First-principles data

orthorhombic Mn3Bi (Cmcm); r2SCAN meta-GGA; crystal density: 8.04 g/cm3; E_compound − E_competing phases: 34 meV/atom; cohesive energy: 2.98 eV/atom; DOS at E_F: 0.57 per eV per atom
AgMnS2 (P63/mmc); r2SCAN meta-GGA; crystal density: 4.69 g/cm3
CaAgAuIn (F-43m); r2SCAN meta-GGA; crystal density: 8.973 g/cm3; average nearest-neighbor distance: 3.023 Å; average bond length from Ag to its 8 closest atoms: 3.023 Å; average bond length from Au to its 8 closest atoms: 3.023 Å
monoclinic (AsF3)(BF3) (P2_1); r2SCAN+rVV10; crystal density: 2.67 g/cm3; E_compound − E_competing phases: 13 meV/atom; cohesive energy: 4.48 eV/atom
tetragonal La4GeTeSe2 (I4/mmm); DFT (PBEsol); crystal density: 6.474 g/cm3; average nearest-neighbor distance: 3.041 Å; cell parameter a: 6.164 Å; c-axis lattice parameter: 12.34 Å; average nearest-neighbor distance at the 6-coordinate Ge site: 3.045 Å
monoclinic AuSbS2 (P2_1/m); r2SCAN+rVV10; crystal density: 5.77 g/cm3; cohesive energy: 3.33 eV/atom
Ti3WN6 (P-3); r2SCAN meta-GGA; crystal density: 5.20 g/cm3; cohesive energy: 6.31 eV/atom; DOS at E_F: 0.28 per eV per atom
tetragonal Sr3SiO5 (strontium oxyorthosilicate) (P4/ncc); r2SCAN meta-GGA; crystal density: 4.72 g/cm3; E_compound − E_competing phases: 6 meV/atom; cohesive energy: 5.91 eV/atom
amorphous Al59Ba19Sr15Ca7 oxynitride with 29% N; r2SCAN+rVV10 (remark: a learned potential made the glass); mass per unit volume: 3.990 g/cm3; modulus of elasticity in tension: 93.881 GPa; average cation coordination number: 4.971; avg. bond length: 2.267 Å; formation energy E_f: -2.600 eV/atom
orthorhombic NiPNO5 (Pmn2_1); r2SCAN+U+rVV10 (remark: elastically unstable); crystal density: 2.76 g/cm3
rhombohedral CsKRuI6 (R-3m), (2+2) SL; DFT (PBEsol); crystal density: 5.096 g/cm3; average nearest-neighbor distance: 2.946 Å; cell parameter a: 7.818 Å; c-axis lattice parameter: 38.21 Å; average bond length from K to its 12 closest atoms: 3.894 Å; average bond length from Cs to its 12 closest atoms: 3.920 Å
monoclinic MgAl2SiO6 (P2_1/c); r2SCAN meta-GGA; crystal density: 3.48 g/cm3; E_compound − E_competing phases: 44 meV/atom; cohesive energy: 6.21 eV/atom
BaAgAsS3 (C2/m); r2SCAN+rVV10; crystal density: 4.63 g/cm3
amorphous Si55Ca37Ti8 oxide; r2SCAN+rVV10 (remark: a learned potential made the glass); volumetric mass density: 2.76 g/cm3
tetragonal CaBeF4 (calcium tetrafluoroberyllate) (I4_1/a); r2SCAN meta-GGA; crystal density: 3.204 g/cm3; average nearest-neighbor distance: 1.694 Å; cell parameter a: 4.834 Å; c-axis lattice parameter: 11.10 Å
rhombohedral ScIrS3 (R-3); r2SCAN+rVV10; crystal density: 6.02 g/cm3; E_compound − E_competing phases: 112 meV/atom; cohesive energy: 5.46 eV/atom
melt-quenched amorphous Ge–Te (36 at.% Ge and 64 at.% Te); a learned potential; density (d): 5.384 g/cm3; atom density: 30.076 atoms/nm³; mean number of nearest neighbours per atom: 2.850
triclinic Cu2Ti5O11 (P-1); r2SCAN+U; crystal density: 3.86 g/cm3; E_compound − E_competing phases: 71 meV/atom
Ba2PbBi2 (Ibam); r2SCAN meta-GGA; crystal density: 6.862 g/cm3; average nearest-neighbor distance: 3.354 Å; cell parameter a: 7.747 Å; b: 14.90 Å; c-axis lattice parameter: 7.548 Å; average nearest-neighbor distance at the 4-coordinate Pb site: 3.220 Å
trigonal Hf2ZrC3 (P-3m1); r2SCAN meta-GGA; crystal density: 10.56 g/cm3; E_compound − E_competing phases: 3 meV/atom; cohesive energy: 7.93 eV/atom; DOS at E_F: 0.12 per eV per atom
Ti4Mn6AlGe (Amm2); r2SCAN meta-GGA; crystal density: 5.90 g/cm3; cohesive energy: 4.05 eV/atom; DOS at E_F: 0.80 per eV per atom
melt-quenched amorphous AlZrKBOx (Al:Zr:K:B = 49:20:17:14); r2SCAN+rVV10 (remark: a learned potential made the glass); volumetric mass density: 3.17 g/cm3
monoclinic Mg4Hf4V3N11 (C2/m); r2SCAN meta-GGA; crystal density: 8.07 g/cm3; E_compound − E_competing phases: 68 meV/atom; cohesive energy: 6.02 eV/atom; DOS at E_F: 0.08 per eV per atom
WO3 (Pnma); r2SCAN meta-GGA; crystal density: 7.38 g/cm3; vs experiment: WO3 (P21/c): density = 7.13 g/cm³
tetragonal Ta2Ni9Be (P4/mmm); r2SCAN meta-GGA; crystal density: 11.04 g/cm3; E_compound − E_competing phases: 25 meV/atom; cohesive energy: 5.41 eV/atom; DOS at E_F: 0.12 per eV per atom
trigonal Zn2AlAsO6 (P-31m); r2SCAN+rVV10; crystal density: 5.07 g/cm3; E_compound − E_competing phases: 228 meV/atom; cohesive energy: 4.55 eV/atom
Cu2HgRuSe4 (P21); r2SCAN+rVV10; crystal density: 8.03 g/cm3; E_compound − E_competing phases: 72 meV/atom; cohesive energy: 3.57 eV/atom; DOS at E_F: 0.18 per eV per atom
rhombohedral HfB (hafnium monoboride) (R-3m); r2SCAN meta-GGA; crystal density: 11.90 g/cm3; E_compound − E_competing phases: 28 meV/atom; cohesive energy: 7.05 eV/atom; DOS at E_F: 0.30 per eV per atom; vs experiment: HfB (cubic, Fm-3m): density = 12.8 g/cm³ (theoretical density)
tetragonal PtInTeO6 (P4_2nm); r2SCAN meta-GGA; crystal density: 8.05 g/cm3
ScMoGe (P-62m); r2SCAN meta-GGA; crystal density: 6.76 g/cm3; E_compound − E_competing phases: 167 meV/atom; cohesive energy: 4.96 eV/atom; DOS at E_F: 0.51 per eV per atom
amorphous Sb17Te51Se32; r2SCAN+rVV10 (remark: a learned potential made the glass); volumetric mass density: 5.48 g/cm3
melt-quenched amorphous Hf-Mg-Zr-O-N (cation ratio Hf:Mg:Zr = 45:39:16, N/(N+O) = 0.07); r2SCAN+rVV10 (remark: a learned potential made the glass); volumetric mass density: 6.85 g/cm3